crystal	symmetry	case	method	remark	result	measured
ilmenite CdSnO$_{3}$	-	-	DFT-LDA	-	calculated direct band gap 1.191 eV	band gap = 3.07 eV (ilmenite)
C	Fd-3m	As on C's site next to N on C's site	HSE06 hybrid DFT	-	E$_{b}$ (As$_{C}^{1+}$ + N$_{C}^{1+}$ → (As$_{C}$-N$_{C}$)$^{2+}$, energy released on pairing) -0.63 eV; E$_{b}$ (As$_{C}^{1+}$ + N$_{C}^{0}$ → (As$_{C}$-N$_{C}$)$^{1+}$, energy released on pairing) 0.50 eV; E$_{b}$ (As$_{C}^{1+}$ + N$_{C}^{1-}$ → (As$_{C}$-N$_{C}$)$^{0}$, energy released on pairing) 2.15 eV	-
CaFeB$_{4}$	Pbam	-	r2SCAN meta-GGA	-	elastic constant C$_{11}$ 469 GPa; elastic constant C$_{12}$ 51.5 GPa; elastic constant C$_{13}$ 65.3 GPa; elastic constant C$_{22}$ 463 GPa; elastic constant C$_{23}$ 69.5 GPa; elastic constant C$_{33}$ 346 GPa	-
MgPd5Te	P4/mmm	-	r2SCAN meta-GGA	-	bare Drude plasma energy 3.38 eV; minimum unscreened plasma energy over polarizations 3.00 eV; −ε$_{1}$/ε$_{2}$ at 633 nm 0.52; solar absorptance at zero transmittance 35 %; visible light transmittance of a 10 nm film 22 %; hyperbolic bandwidth 0.00 eV	-
HfTaZnGa$_{4}$Ge (10-1)	P2	-	r2SCAN meta-GGA	-	γ$_{surf}$ 1.4 J/m²	-
LaLu$_{3}$O$_{6}$	Pmn2$_{1}$	+1% equibiaxial strain in (100)	DFT (PBEsol)	-	frequency of the lowest Γ-point optical mode (negative values denote imaginary frequencies) 47.71 1/cm; orientationally averaged electronic relative permittivity ε$_{r}$,∞ 5.026; n$_{∞}$ (orientational average) 2.242	-
HgCdTeS	R3m	-	HSE06 + spin-orbit coupling	-	intrinsic a-axis conductivity per unit relaxation time (σ$_{a}$/τ) at T = 300 K 0.42 ×10¹⁸ per Ω m s; intrinsic a-axis conductivity per unit relaxation time (σ$_{a}$/τ) at T = 600 K 1.4 ×10¹⁸ per Ω m s; intrinsic a-axis conductivity per unit relaxation time (σ$_{a}$/τ) at T = 900 K 2.6 ×10¹⁸ per Ω m s; intrinsic c-axis conductivity normalised by the relaxation time τ at 300 K 0.12 ×10¹⁸ per Ω m s; intrinsic c-axis conductivity normalised by the relaxation time τ at 600 K 0.56 ×10¹⁸ per Ω m s; intrinsic c-axis conductivity normalised by the relaxation time τ at 900 K 1.2 ×10¹⁸ per Ω m s	-
Na2Ni2NpSe4	P-1	-	HSE06 hybrid DFT	-	calculated smallest valence-to-conduction band separation at the same k-point 1.53 eV	-
Y2PdCu	P21/m	-	r2SCAN meta-GGA	-	elastic constant C$_{44}$ 32.9 GPa; elastic constant C$_{55}$ 23.2 GPa; elastic constant C$_{66}$ 34.2 GPa; elastic constant C$_{15}$ 0.8 GPa; elastic constant C$_{25}$ 1.4 GPa; elastic constant C$_{35}$ 4.7 GPa	-
Gd$_{6}$WO$_{12}$	R-3	-	r2SCAN meta-GGA	without LO-TO splitting	top zone-centre optical mode 784 1/cm	-
NdZn$_{3}$Pb	I4mm	-	DFT (PBEsol)	-	heat of formation -0.3 eV/atom	-
PtTeSe/PbI$_{2}$ vdW heterojunction	-	-	r2SCAN+rVV10	-	interface binding energy 11.1 meV Å⁻²; interfacial distance 3.54 Å; interface dipole 0.153 eV	-
AlN(11-20) contacted by NdPt$_{2}$(111)	-	-	r2SCAN+rVV10 with HSE06 band edges	this method failed a lab check: a barrier's change between two metals on one substrate; 4f levels left out	electron injection barrier 2.53 eV; hole injection barrier 3.11 eV	-
FeZr$_{2}$S$_{4}$	Cm	-	r2SCAN + spin-orbit coupling	-	anisotropy constant K 0.13 MJ/m³; magneto-crystalline anisotropy energy E$_{MCA}$ 0.12 meV per magnetic atom	-
Ge$_{37}$Ga$_{15}$Se$_{48}$ glass	-	-	r2SCAN+D3	a learned potential made the glass	form. energy -0.238 eV/atom	-
Ge$_{24}$Sb$_{13}$Te$_{63}$ glass	-	-	r2SCAN+rVV10	a learned potential made the glass; this method failed its lab check; its conductivities tend to be low	AF thermal conductivity at 600 K 0.154 W/m·K	-
ordered Ba$_{0.5}$Sr$_{0.5}$Y$_{2}$CuO$_{5}$	Pmc2$_{1}$	-	r2SCAN meta-GGA	-	heat of formation -3.0 eV/atom	-
ordered Rb$_{0.5}$K$_{0.5}$ScS$_{2}$	P-6m2	-	r2SCAN + spin-orbit coupling	-	magnitude of the valence-band spin splitting 0.00 meV; energy separation of the spin-split conduction bands 0.00 meV	-
GdSF	P4/nmm	-	r2SCAN meta-GGA	-	elastic constant C$_{11}$ 186 GPa; elastic constant C$_{12}$ 74.2 GPa; elastic constant C$_{13}$ 78.1 GPa; elastic constant C$_{33}$ 170 GPa; elastic constant C$_{44}$ 57.7 GPa; elastic constant C$_{66}$ 74.1 GPa	-
Pt$_{8}$As	I4/mmm	-	r2SCAN meta-GGA	-	orbital-resolved DOS at E$_{F}$ for Pt 5d (eV⁻¹ per Pt atom) 1.07; orbital-resolved DOS at E$_{F}$ for As 4s (eV⁻¹ per As atom) 0.065; orbital-resolved DOS at E$_{F}$ for As 4p (eV⁻¹ per As atom) 0.14	-
LiCuRhF$_{6}$	C2/c	-	HSE06 hybrid DFT	-	magnitude of the largest Cu magnetic moment within atomic spheres 0.84 μB	-
2H-MoS$_{2}$	-	(O$_{S}$–Ti$_{Mo}$) defect complex	r2SCAN meta-GGA	-	E$_{b}$ (O$_{S}^{0}$ + Ti$_{Mo}^{0}$ → (O$_{S}$-Ti$_{Mo}$)$^{0}$, energy released on pairing) 0.38 eV; E$_{b}$ (O$_{S}^{0}$ + Ti$_{Mo}^{1-}$ → (O$_{S}$-Ti$_{Mo}$)$^{1-}$, energy released on pairing) 0.34 eV; E$_{b}$ (O$_{S}^{0}$ + Ti$_{Mo}^{2-}$ → (O$_{S}$-Ti$_{Mo}$)$^{2-}$, energy released on pairing) 0.27 eV	-
NbSb3(PO4)6	R3	-	r2SCAN meta-GGA	-	average electron effective mass 0.78 mₑ	-
SrCaAgSn	F-43m	-	r2SCAN meta-GGA	-	orbital-resolved DOS at E$_{F}$ for Sr 4d (eV⁻¹ per Sr atom) 0.50; orbital-resolved DOS at E$_{F}$ for Ca 3d (eV⁻¹ per Ca atom) 0.44; orbital-resolved DOS at E$_{F}$ for Ag 4d (eV⁻¹ per Ag atom) 0.046; orbital-resolved DOS at E$_{F}$ for Sn 5s (eV⁻¹ per Sn atom) 0.014; orbital-resolved DOS at E$_{F}$ for Sn 5p (eV⁻¹ per Sn atom) 0.85	-